| compound | space group | theory | theoretical energy band gap [eV] |
|---|---|---|---|
| ZnIn2 | Fm-3m | DFT-LDA | 0.00 |